SevenNet-0 (machine-learned potential) run on Al4CuCoNb2 (R-3m) finished: formation energy = -0.13 eV per atom
r2SCAN+rVV10 run on CdGe(As0.75P0.25)2 (I-42d), chemically disordered alloy finished: formation energy = -0.14 eV per atom
DFT-r2SCAN run on BiAl2Sc5 (I4/mcm) finished: formation energy = -0.48 eV per atom
DFT-r2SCAN run on Rb3TcO3 (Cmcm) finished: formation energy = -1.51 eV per atom